DFT results

At the DFT-r2SCAN level, intermetallic TiFeRhGa (space group F-43m) (for T = 600 K) shows a lattice thermal conductivity of 9.5 W/(m K), an isotopically pure lattice thermal conductivity of 9.8 W/(m K), a lattice thermal conductivity in 100 nm grains of 7.6 W/(m K), a lattice thermal diffusivity of 3.1 mm²/s, an isochoric heat capacity of 3.09 MJ/(m³ K) and a heat capacity weighted anharmonic linewidth percent of frequency of 0.73.
According to DFT-r2SCAN, GeTa2O6 (space group Cc) (for T = 600 K) has a lattice thermal conductivity (a) of 2.4 W/(m K), a lattice thermal conductivity (b) of 2.9 W/(m K) and a lattice thermal conductivity (c) of 3.8 W/(m K).
At the r²SCAN+U level, the zinc iron aluminum oxide ZnFeAlO4 (space group Imma) (for T = 600 K) shows a lattice thermal conductivity (a) of 9.7 W/(m K), a lattice thermal conductivity (b) of 9.8 W/(m K) and a lattice thermal conductivity (c) of 9.4 W/(m K).
At the DFT-r2SCAN level, Ca6VN5 (space group P63/mcm) (at 300 K) shows a lattice thermal conductivity of 3.3 W/(m K), an isotopically pure lattice thermal conductivity of 3.3 W/(m K), a lattice thermal conductivity in 100 nm grains of 2.7 W/(m K), a lattice thermal diffusivity of 1.7 mm²/s, an isochoric heat capacity of 1.98 MJ/(m³ K) and a heat capacity weighted anharmonic linewidth percent of frequency of 3.2.
At the r²SCAN+U level, Ba2CoSi2O7 (space group P-421m) (at 300 K) shows a lattice thermal conductivity (a) of 3.0 W/(m K), a lattice thermal conductivity (b) of 3.0 W/(m K) and a lattice thermal conductivity (c) of 2.6 W/(m K).
According to DFT-r2SCAN, the calcium lanthanum hafnium oxide CaLa2HfO6 (space group P21/c) (for T = 300 K) has a lattice thermal conductivity (a) of 2.5 W/(m K), a lattice thermal conductivity (b) of 2.2 W/(m K) and a lattice thermal conductivity (c) of 2.2 W/(m K).
According to r²SCAN+U, BaFeS2O8 (space group P-1) (for T = 300 K) has a lattice thermal conductivity (a) of 1.7 W/(m K), a lattice thermal conductivity (b) of 1.7 W/(m K) and a lattice thermal conductivity (c) of 1.5 W/(m K).
At the r²SCAN+rVV10 level, ZnAl2Te2Se2 (space group P1) (at 600 K) shows a lattice thermal conductivity of 3.5 W/(m K), an isotopically pure lattice thermal conductivity of 3.6 W/(m K), a lattice thermal conductivity in 100 nm grains of 2.2 W/(m K), a lattice thermal diffusivity of 2.3 mm²/s, an isochoric heat capacity of 1.50 MJ/(m³ K) and a heat capacity weighted anharmonic linewidth percent of frequency of 2.0.
According to DFT-r2SCAN, LiNdTiO4 (space group P4/nmm) (at 600 K) has a lattice thermal conductivity of 3.4 W/(m K), an isotopically pure lattice thermal conductivity of 3.4 W/(m K), a lattice thermal conductivity in 100 nm grains of 2.9 W/(m K), a lattice thermal diffusivity of 1.0 mm²/s, an isochoric heat capacity of 3.21 MJ/(m³ K) and a heat capacity weighted anharmonic linewidth percent of frequency of 7.9.
Experiment gives BaF2 (Fm-3m) a thermal conductivity of 11 W/(m K) (single crystal, 300 K). Experiment gives BaF2 (fluorite, Fm-3m) a thermal conductivity of 12 W/(m K) (300 K). At the DFT-r2SCAN level, orthorhombic BaF2 (space group Pnma) (for T = 300 K) shows a lattice thermal conductivity (a) of 1.7 W/(m K), a lattice thermal conductivity (b) of 1.6 W/(m K) and a lattice thermal conductivity (c) of 1.5 W/(m K).
According to DFT-r2SCAN, Sm2US5 (space group Pnma) (at 600 K) has a lattice thermal conductivity of 1.2 W/(m K), an isotopically pure lattice thermal conductivity of 1.2 W/(m K), a lattice thermal conductivity in 100 nm grains of 1.0 W/(m K), a lattice thermal diffusivity of 0.68 mm²/s, an isochoric heat capacity of 1.82 MJ/(m³ K) and a heat capacity weighted anharmonic linewidth percent of frequency of 5.2.
At the r²SCAN+rVV10 level, Mg2CdZn2Te5 (space group I-4m2) (at 300 K) shows a lattice thermal conductivity (a) of 6.5 W/(m K), a lattice thermal conductivity (b) of 6.5 W/(m K) and a lattice thermal conductivity (c) of 3.8 W/(m K).
According to DFT-r2SCAN, ZnMnS2 (space group P3m1) (at 300 K) has a lattice thermal conductivity (a) of 20 W/(m K), a lattice thermal conductivity (b) of 20 W/(m K) and a lattice thermal conductivity (c) of 19 W/(m K).
According to DFT-r2SCAN, the potassium copper oxide KCuO2 (space group Cmcm) (for T = 600 K) has a lattice thermal conductivity (a) of 0.89 W/(m K), a lattice thermal conductivity (b) of 1.5 W/(m K) and a lattice thermal conductivity (c) of 6.7 W/(m K).
At the DFT-r2SCAN level, Nd4Si2O7Se3 (space group I41/amd) (at 600 K) shows a lattice thermal conductivity of 0.86 W/(m K), an isotopically pure lattice thermal conductivity of 0.86 W/(m K), a lattice thermal conductivity in 100 nm grains of 0.82 W/(m K), a lattice thermal diffusivity of 0.37 mm²/s, an isochoric heat capacity of 2.30 MJ/(m³ K) and a heat capacity weighted anharmonic linewidth percent of frequency of 5.3.
At the DFT-r2SCAN level, intermetallic Mn3Ni2 (space group P4/mmm) (for T = 300 K) (remark: metallic, and in good metals electrons carry most of the heat; the lattice part leaves out scattering by electrons, so may be too high) shows a lattice thermal conductivity of 13 W/(m K), an isotopically pure lattice thermal conductivity of 14 W/(m K), a lattice thermal conductivity in 100 nm grains of 10 W/(m K), a lattice thermal diffusivity of 4.4 mm²/s, an isochoric heat capacity of 2.98 MJ/(m³ K) and a heat capacity weighted anharmonic linewidth percent of frequency of 0.65.
According to DFT-r2SCAN, the barium strontium silicide BaSr3Si2 (space group Pmc21) (for T = 600 K) has a lattice thermal conductivity (a) of 0.62 W/(m K), a lattice thermal conductivity (b) of 0.59 W/(m K) and a lattice thermal conductivity (c) of 0.55 W/(m K).
At the r²SCAN+U level, the chromium titanium oxide Cr2TiO5 (space group Cmcm) (for T = 600 K) shows a lattice thermal conductivity (a) of 14 W/(m K), a lattice thermal conductivity (b) of 13 W/(m K) and a lattice thermal conductivity (c) of 14 W/(m K).
According to DFT-r2SCAN, the sodium erbium oxide NaErO2 (space group R-3m) (for T = 300 K) has a lattice thermal conductivity of 10 W/(m K), an isotopically pure lattice thermal conductivity of 10 W/(m K), a lattice thermal conductivity in 100 nm grains of 6.8 W/(m K), a lattice thermal diffusivity of 3.9 mm²/s, an isochoric heat capacity of 2.62 MJ/(m³ K) and a heat capacity weighted anharmonic linewidth percent of frequency of 2.4.
At the DFT-r2SCAN level, Mg2SiSe4 (space group Pnma) (at 300 K) shows a lattice thermal conductivity (a) of 2.0 W/(m K), a lattice thermal conductivity (b) of 2.5 W/(m K) and a lattice thermal conductivity (c) of 4.0 W/(m K).
At the DFT-r2SCAN level, the holmium oxide Ho2O3 (space group C2/m) (for T = 300 K) shows a lattice thermal conductivity (a) of 4.0 W/(m K), a lattice thermal conductivity (b) of 4.9 W/(m K) and a lattice thermal conductivity (c) of 3.8 W/(m K).
According to DFT-r2SCAN, the calcium gallium nitride Ca3Ga2N4 (space group C2/m) (for T = 300 K) has a lattice thermal conductivity of 9.9 W/(m K), an isotopically pure lattice thermal conductivity of 10 W/(m K), a lattice thermal conductivity in 100 nm grains of 6.2 W/(m K), a lattice thermal diffusivity of 4.3 mm²/s, an isochoric heat capacity of 2.31 MJ/(m³ K) and a heat capacity weighted anharmonic linewidth percent of frequency of 1.6.
At the DFT-r2SCAN level, AgSi2BO6 (space group C2/c) (for T = 300 K) shows a lattice thermal conductivity of 4.1 W/(m K), an isotopically pure lattice thermal conductivity of 4.1 W/(m K), a lattice thermal conductivity in 100 nm grains of 3.8 W/(m K), a lattice thermal diffusivity of 1.9 mm²/s, an isochoric heat capacity of 2.15 MJ/(m³ K) and a heat capacity weighted anharmonic linewidth percent of frequency of 3.1.
According to r²SCAN+rVV10, CsTbZnSe3 (space group Cmcm) (at 600 K) has a lattice thermal conductivity (a) of 1.2 W/(m K), a lattice thermal conductivity (b) of 0.35 W/(m K) and a lattice thermal conductivity (c) of 0.70 W/(m K).
At the DFT-r2SCAN level, MgB4O7 (space group Cmcm) (at 600 K) shows a lattice thermal conductivity (a) of 13 W/(m K), a lattice thermal conductivity (b) of 14 W/(m K) and a lattice thermal conductivity (c) of 18 W/(m K).
According to r²SCAN+rVV10, Sr4Te3Se (space group P2/c) (for T = 300 K) has a lattice thermal conductivity (a) of 5.7 W/(m K), a lattice thermal conductivity (b) of 5.3 W/(m K) and a lattice thermal conductivity (c) of 5.6 W/(m K).
At the r²SCAN+rVV10 level, InP2S6 (space group R3) (at 300 K) (remark: metallic, and in good metals electrons carry most of the heat; the lattice part leaves out scattering by electrons, so may be too high) shows a lattice thermal conductivity (a) of 3.2 W/(m K), a lattice thermal conductivity (b) of 3.2 W/(m K) and a lattice thermal conductivity (c) of 0.95 W/(m K).
At the r²SCAN+rVV10 level, the strontium tin selenide Sr4SnSe5 (space group I4) (for T = 600 K) shows a lattice thermal conductivity of 1.5 W/(m K), an isotopically pure lattice thermal conductivity of 1.5 W/(m K), a lattice thermal conductivity in 100 nm grains of 1.3 W/(m K), a lattice thermal diffusivity of 1.1 mm²/s, an isochoric heat capacity of 1.37 MJ/(m³ K) and a heat capacity weighted anharmonic linewidth percent of frequency of 7.9.
At the DFT-r2SCAN level, the copper iridium fluoride CuIrF6 (space group P-1) (for T = 600 K) shows a lattice thermal conductivity (a) of 2.9 W/(m K), a lattice thermal conductivity (b) of 1.6 W/(m K) and a lattice thermal conductivity (c) of 3.5 W/(m K).
According to DFT-r2SCAN, wolframite-type MgWO4 (space group P2/c) (at 300 K) has a lattice thermal conductivity (a) of 6.9 W/(m K), a lattice thermal conductivity (b) of 5.3 W/(m K) and a lattice thermal conductivity (c) of 10 W/(m K).
According to DFT-r2SCAN, Ta3B2 (space group P4/mbm) (at 600 K) (remark: metallic, and in good metals electrons carry most of the heat; by r2SCAN, their part is 79 W/(m K) at 300 K; the lattice part leaves out scattering by electrons, so may be too high) has a lattice thermal conductivity of 66 W/(m K), an isotopically pure lattice thermal conductivity of 66 W/(m K), a lattice thermal conductivity in 100 nm grains of 29 W/(m K), a lattice thermal diffusivity of 21 mm²/s, an isochoric heat capacity of 3.10 MJ/(m³ K) and a heat capacity weighted anharmonic linewidth percent of frequency of 0.43.
At the DFT-r2SCAN level, ZnMn3Cr8S16 (space group R3m) (at 300 K) shows a lattice thermal conductivity (a) of 15 W/(m K), a lattice thermal conductivity (b) of 15 W/(m K) and a lattice thermal conductivity (c) of 16 W/(m K).